- monoclinic AgSn2SbSe4 [C2/m]: HSEsol magnetic moment per formula unit 0.00 μB
- orthorhombic MoCo3 [Pmmn]: DFT-HSE06 (remark: another spin order may be lower) magnetic moment per formula unit 4.47 μB
- TiV3(PO4)6 [R3]: r²SCAN+U magnetic moment per formula unit 1.00 μB
- Ti2TcO6 [P21/c]: DFT-r2SCAN magnetic moment per formula unit 0.00 μB
- tetragonal Zr3RuCu2 [P4/mmm]: DFT-r2SCAN magnetic moment per formula unit 1.09 μB
- Ti3RuO8 [Immm]: r²SCAN+rVV10 magnetic moment per formula unit 0.00 μB
- Heusler TmAu2In [Fm-3m]: PW91 (remark: other calculations of this phase find no net moment) magnetic moment per formula unit 1.32 μB
- tetragonal Ag2NiFeSe4 [I-4]: r²SCAN+rVV10 magnetic moment per formula unit 2.0 μB
- Co2NiP2O8 [P21/c]: PBE+U magnetic moment per formula unit 0.00 μB
- monoclinic SrBeGeO4 [Cc]: DFT-r2SCAN magnetic moment per formula unit 0.00 μB
- tetragonal ScAg3 [I4/mmm]: DFT-r2SCAN magnetic moment per formula unit 0.00 μB
- orthorhombic MgZn3Te4 [Pmn21]: r²SCAN+rVV10 magnetic moment per formula unit 0.00 μB
- hexagonal UHg2 [P6/mmm]: WC (remark: other calculations of this phase find no net moment) magnetic moment per formula unit 3.22 μB
- V2ReNi [Fm-3m]: DFT-r2SCAN magnetic moment per formula unit 2.78 μB
- tetragonal Gd2YAg2Al [I4mm]: r²SCAN+SOC (remark: another spin order may be lower) magnetic moment per formula unit 14.64 μB
- orthorhombic ZnFeNiO4 [Imma]: DFT-r2SCAN (remark: another spin order may be lower) magnetic moment per formula unit 1.19 μB
- trigonal Sr7LaBi16O48 [P-31m]: DFT-HSE06 magnetic moment per formula unit 0.00 μB
- rhombohedral InVO2 [R-3m]: DFT-PBEsol (remark: another spin order may be lower) magnetic moment per formula unit 1.67 μB
- rhombohedral GaFe3O6 [R3]: r²SCAN+rVV10 magnetic moment per formula unit 12.22 μB
- cubic CrRh3 [Pm-3m]: DFT-HSE06 (remark: doubtful; other calculations of this phase find no net moment) magnetic moment per formula unit 1.94 μB
- monoclinic NbV3O8 [P2/m]: DFT-HSE06 (remark: the magnetic order is undecided) magnetic moment per formula unit 4.00 μB
- monoclinic AgMnCrO5 [C2/c]: r²SCAN+rVV10 magnetic moment per formula unit 4.0 μB
- trigonal Ni3Be5Si [P3m1]: DFT-PBE magnetic moment per formula unit 0.00 μB
- Fe2CoPdNi4 [P4/mmm]: DFT-PBEsol (remark: another spin order may be lower) magnetic moment per formula unit 10.17 μB
- tetragonal Tb3Rh4In [P4/mmm]: DFT-r2SCAN (remark: 4f moments left out) magnetic moment per formula unit 0.00 μB
- Ag3MnF7 [Cm]: DFT-HSE06 (remark: other calculations of this phase find no net moment) magnetic moment per formula unit 3.00 μB
- cubic double perovskite Sr2CrNbO6: DFT-HSE06 magnetic moment per formula unit 0.00 μB
- orthorhombic VNi2 [Cmcm]: DFT-r2SCAN magnetic moment per formula unit 1.08 μB
- orthorhombic Fe2O3 [Ibca]: r²SCAN+U magnetic moment per formula unit 0.00 μB
- Al2GeS [I-42d]: DFT-r2SCAN magnetic moment per formula unit 0.00 μB
- NiAlCl6 [C2/m]: DFT (LDA) (remark: another spin order may be lower) magnetic moment per formula unit 0.98 μB
- cubic BiFeO3 [Pm-3m]: PBEsol+U (remark: another spin order may be lower) magnetic moment per formula unit 4.99 μB